Calculated properties

| Compound | Space group | Functional | Centre of the most intense infrared absorption band [1/cm] | Infrared intensity IIR of the strongest IR-active phonon [km/mol] | Combined IR intensity of all vibrational modes [km/mol] | Maximum polar-mode LO frequency ωLO [1/cm] |
|---|---|---|---|---|---|---|
| orthorhombic YFeO3 | - | r2SCAN+U and HSE06 | 318 | 906 | 5148 | 673 |
| CsTeF5 | Pnma, No. 62 | r2SCAN | 421 | 542 | 1555 | 619 |
| V2Si4O11 | P-1, No. 2 | r2SCAN+U and HSE06 | 1074 | 2219 | 14699 | 1282 |
| Sc2S3 | P-1, No. 2 | r2SCAN | 201 | 676 | 4208 | 406 |
| WO3 | Cmcm, No. 63 | r2SCAN | 113 | 2451 | 9481 | 1013 |
| Ba2GeS5 | Cm, No. 8 | r2SCAN+rVV10 and r2SCAN | 428 | 247 | 1849 | 494 |
| TlDyTe2 | R-3m, No. 166 | r2SCAN+rVV10 and r2SCAN | 106 | 511 | 760 | 161 |
| CaNbF6 | C2/m | r2SCAN and HSE06 | 523 | 799 | 3057 | 656 |
| SnGeO3 | R-3 | r2SCAN | 730 | 725 | 3642 | 882 |
| MnIn2Zr2S6 | C2/m | r2SCAN and PBEsol+U | 163 | 2379 | 8276 | 332 |
| Sc(TeO3)F | Pnna, No. 52 | r2SCAN | 409 | 835 | 5186 | 839 |
| KLaP4O12 | P21, No. 4 | r2SCAN | 895 | 1470 | 13608 | 1323 |
| Sr2Ca2Bi2Se | I4/mmm, No. 139 | r2SCAN+rVV10 and r2SCAN | 352 | 383 | 1906 | 358 |
| CaNiVO(PO4)2 | Pnma, No. 62 | r2SCAN+U and HSE06 | 980 | 1516 | 11928 | 1251 |
| SiTe2 | I-42d, No. 122 | r2SCAN+rVV10 and r2SCAN | 339 | 455 | 762 | 387 |
| Cu2AuPS4 | I-42m | r2SCAN | 451 | 1404 | 2220 | 485 |
| LiCa2C3H | P4/mbm, No. 127 | r2SCAN | 1762 | 3600 | 10842 | 1810 |
| GaAlO3 | Pna21, No. 33 | r2SCAN | 458 | 334 | 3723 | 852 |
| Ba3Sn2P4 | P21/c, No. 14 | r2SCAN+rVV10 and r2SCAN | 167 | 634 | 4645 | 336 |
| CsGaH4 | Pnma, No. 62 | r2SCAN | 1760 | 839 | 4695 | 1857 |
| RbYTe2 | P63/mmc, No. 194 | r2SCAN+rVV10 and r2SCAN | 129 | 620 | 743 | 195 |
| Ca3MnO4 | C2/m, No. 12 | r2SCAN+U and HSE06 | 275 | 1201 | 5548 | 580 |
| Y3In3HfSe8 | R-3m, No. 166 | r2SCAN+rVV10 and r2SCAN | 159 | 1522 | 4974 | 230 |
| Ru2ZrSi | Fm-3m, No. 225 | r2SCAN | 217 | 4879 | 4886 | 313 |